{"compound": "YAuAl", "space_group": "No. 189", "method": "DFT-r2SCAN", "EFG Vzz (Y) [×10²¹ V/m²]": 3.31, "ηQ(Y)": 0.82, "EFG Vzz (Al) [×10²¹ V/m²]": 0.84, "ηQ(Al)": 0.16, "magnitude of CQ(Al) [MHz]": 2.97, "maximum aluminum nuclear quadrupole resonance (NQR) frequency [MHz]": 0.885}